First-principles data

Compound, Symmetry, System, Theory, Remark, Result
Sm2MnTiO6, P21/c, -, r²SCAN+U, -, electron effective mass 2.70 electron masses
TlPuCl5, No. 15, -, r²SCAN+rVV10, -, nearest neighbours (Pu–Cl) 2.53 Å; nearest neighbours (Tl–Cl) 3.16 Å
BaTaF7, Pa-3, "Mo on Ta's site, in the growth that favours it most", r²SCAN with HSE06 band edges, "Its formation energy is below zero at every Fermi level, so either the crystal takes up this defect in bulk, or a competing phase that would limit it isn't listed", formation energy with Fermi level at valence band top (charge +1) -4.21 eV; formation energy with Fermi level at valence band top (charge 0) -0.13 eV; formation energy with Fermi level at valence band top (charge -1) 5.21 eV
MgRuSn4, No. 140, -, r²SCAN, "metallic, and in good metals electrons carry most of the heat", electronic thermal conductivity by Wiedemann Franz at 300 K 22 W/(m K); bulk over shear modulus 1.49; longitudinal sound speed 4.57 km/s; transverse sound speed 2.72 km/s; mean sound speed 3.01 km/s; Debye temperature 322 K; minimum lattice thermal conductivity 0.72 W/(m K)
Pt4InB, No. 15, -, r²SCAN, -, "electrons per atom (filled shells, B 2p) 2.5; band centre from the Fermi level (filled shells, B 2p) -5.71 eV"
CuAu-ordered CuAlS2, -, "Al on the S site, Δμ at the growth limit of lowest defect ΔH_f", r²SCAN with HSE06 band edges, -, formation energy with Fermi level at valence band top (charge +2) 4.00 eV; formation energy with Fermi level at valence band top (charge +1) 3.45 eV; formation energy with Fermi level at valence band top (charge 0) 4.58 eV; formation energy with Fermi level at valence band top (charge -1) 6.22 eV; formation energy with Fermi level at valence band top (charge -2) 9.32 eV
diamond cubic Si, No. 227, "interstitial Na atom, Δμ at the growth limit of lowest defect ΔH_f", r²SCAN with HSE06 band edges, -, formation energy with Fermi level at valence band top (charge +1) 1.04 eV; formation energy with Fermi level at valence band top (charge 0) 2.15 eV
BaAu4As2, No. 12, -, HSE06, -, calculated band gap 0.00 eV
Cu2HgGeSe2Te2, No. 1, -, PET-MAD-S 1.6 (machine-learned potential), -, transverse speed of sound in a polycrystal 1.791 km/s; elastic Debye temperature 201.9 K
CsKAuP, No. 11, -, r²SCAN+rVV10, -, mean Bader basin volume (Cs) 35.9 Å³; mean Bader basin volume (K) 22.4 Å³; mean Bader basin volume (Au) 29.6 Å³; mean Bader basin volume (P) 34.9 Å³
Ti4Cu, No. 139, -, HSE06, -, density of states within about 0.2 eV of the Fermi level 0.721 states/eV per atom
InOF, P21/c, on the lattice of ScOF, PBEsol, -, lowest optical phonon at the zone centre (negative if imaginary) 88.23 cm⁻¹
Li(NH3)At, P21, -, r²SCAN+rVV10, -, electron mass within layers 0.33 m_e; electron density of states mass 0.31 m_e; effective density of conduction states at 300 K 4.4e+18 per cm³; distance to the next conduction band 1.27 eV; hole mass 1.5 m_e; hole mass within layers 1.1 m_e
Ba2MgF6, No. 139, -, r²SCAN, -, density 5.14 g/cm³; energy above competing phases 7 meV/atom; cohesive energy 5.30 eV/atom
SrMg2CuIn, No. 107, -, MACE-MPA-0 (machine-learned potential), -, elastic constant C44 23.15 GPa; highest zone-centre vibration of the computed cell 210.9 cm⁻¹; Poisson's ratio (Hill average) 0.324; longitudinal speed of sound in a polycrystal 3.588 km/s; transverse speed of sound in a polycrystal 1.830 km/s; elastic Debye temperature 207.2 K
Cs3Y2ScS6, No. 12, -, r²SCAN+rVV10, -, field gradient Vzz (Y) 2.74 ×10²¹ V/m²; field gradient's asymmetry (Y) 0.04; field gradient Vzz (Sc) 0.51 ×10²¹ V/m²; field gradient's asymmetry (Sc) 0.23; quadrupole coupling size (Sc) 2.69 MHz; highest NQR line (Sc) 0.573 MHz